Simulation summary

| crystal | space group | functional | formation energy [eV per atom] |
|---|---|---|---|
| TaTiC | P3m1 | PBE | -0.65 |
| RuP2S2 | Cmce | r2SCAN | -0.37 |